Simulation summary

According to hybrid DFT (HSE06), Zr₂HfGeO₈ [No. 10] has a unit-cell volume (Z = 1) of 141.7 Å³.

According to DFT (r2SCAN), Sc3CS2 [Immm] has a unit-cell volume of 193.1 Å³ and a number of formula units Z of 2.

According to DFT (r2SCAN), RuCa₂ [No. 225] has a unit-cell volume (12 atoms) of 321.1 Å³.

At the SevenNet-0 (machine-learned potential) level, Ti2Pt2GeSi [Pmn21] shows a unit-cell volume (12 atoms) of 186.0 Å³ and a volume per atom of 15.50 Å³.

According to DFT (r2SCAN), TiVW4 [P4/mmm] has a unit-cell volume of 92.40 Å³ and a number of atoms in the cell of 6.

At the DFT (PBE) level, MnO₂ (manganese dioxide) [No. 10] shows a unit-cell volume (Z = 6) of 169.4 Å³.

At the DFT (r2SCAN) level, MnCoNaRbSe₃ [No. 56] shows a unit-cell volume (Z = 8) of 1452 Å³.

At the DFT (PBE) level, GeZn₃O₄ [No. 156] shows a unit-cell volume of 107.3 Å³ and a number of formula units Z of 1.